First-principles data

compound, space group, functional, result
Rb₂SeBr₆, No. 225, PET-OMAD-S (machine-learned potential), unit cell volume (36 atoms) 1148 Å³
Nb2TiTa2C5, R3m, DFT-PBEsol, cell volume (hexagonal axes) 323.6 Å³; number of atoms in the cell 30
CrMoRu, No. 74, N12, volume of the conventional unit cell 163.9 Å³; number of formula units Z 4
Ac₂Hg₂InGa₅, No. 115, DFT-r2SCAN, cell volume V 234.4 Å³; number of atoms in the cell 10; volume per atom 23.44 Å³
B1 rubidium bromide, -, MS2, unit cell volume 334.3 Å³; number of formula units Z 4
SnMoS₄, No. 187, vdW-DF-C09, conventional cell volume (Z = 1) 116.4 Å³; volume per atom 19.39 Å³
SrMg₆InGa, No. 99, DFT-r2SCAN, volume of the unit cell (Z = 1) 221.6 Å³
RuNiAl₂, No. 123, DFT-PBE, unit-cell volume (Z = 1) 51.79 Å³
CaFe4Sb12, Im-3, PBE+D3, unit-cell volume 748.0 Å³; number of formula units Z 2; volume per atom 22.00 Å³
VNi2S6, C2/m, r²SCAN+rVV10, unit cell volume 313.4 Å³; number of atoms in the cell 18
Mn₄TaS₈, No. 160, DFT-r2SCAN, volume of the conventional unit cell (hexagonal axes) 772.2 Å³; number of formula units Z 3
zinc sulfide, No. 186, Stillinger-Weber (force field), cell volume V 632.0 Å³; number of atoms in the cell 32
Na₅Cl₃I₂, No. 12, DFT-PBE, volume of the conventional unit cell 555.0 Å³; number of formula units Z 2
Al₃Zn, No. 221, DFT-PBE, unit cell volume (4 atoms) 65.00 Å³; volume per atom 16.25 Å³
SrCdBi₂, No. 129, r²SCAN+rVV10, unit cell volume 247.8 Å³; number of atoms in the cell 8; volume per atom 30.98 Å³
gadolinium oxyhydroxide, No. 129, DFT-r2SCAN, volume of the conventional unit cell (8 atoms) 84.88 Å³
Ga2AlAs3, P3m1, PET-MAD-S 1.6 (machine-learned potential), volume of the conventional unit cell 137.1 Å³; number of formula units Z 1
TaSnTe₄, No. 10, PBE+D3(BJ), volume of the conventional unit cell (6 atoms) 175.6 Å³
aluminum monosulfide, No. 194, r²SCAN+rVV10, unit cell volume (8 atoms) 174.1 Å³; volume per atom 21.76 Å³
CsInTe₂, No. 15, MS2, volume of the unit cell (Z = 16) 2807 Å³
BaPd₂Si, No. 166, DFT-r2SCAN, "conventional cell volume (hexagonal axes, 12 atoms) 271.7 Å³"
Mg5Hg3, P63/mcm, DFT-r2SCAN, conventional cell volume (16 atoms) 345.0 Å³; volume per atom 21.56 Å³
Cs4NiO4, C2/m, DFT-PBEsol, unit cell volume (Z = 2) 404.8 Å³
Mn₆Rh₅Au, No. 71, DFT-r2SCAN, unit cell volume 345.6 Å³; number of atoms in the cell 24; volume per atom 14.40 Å³
La₃PdGa₁₀, No. 47, DFT-r2SCAN, volume of the conventional unit cell (Z = 1) 293.7 Å³; volume per atom 20.98 Å³
Rh4Pd2Pt, R-3m, DFT-r2SCAN, volume of the conventional unit cell (hexagonal axes) 300.1 Å³; number of atoms in the cell 21
MoRu₂, No. 63, r²SCAN+rVV10, cell volume V 169.0 Å³; number of atoms in the cell 12; volume per atom 14.08 Å³
Li2TaN2, P-3m1, DFT-r2SCAN, unit cell volume (5 atoms) 46.35 Å³
La₃Ni, No. 62, DFT-PBEsol, unit cell volume (Z = 4) 451.4 Å³
silver oxide, No. 62, DFT-PBEsol, cell volume (Z = 4) 166.5 Å³
Lu2Se3, Pnma, DFT-r2SCAN, cell volume V (20 atoms) 466.2 Å³; volume per atom 23.31 Å³
Y₂Co₃RhB₄C₂, No. 21, DFT-r2SCAN, unit-cell volume 264.3 Å³; number of atoms in the cell 24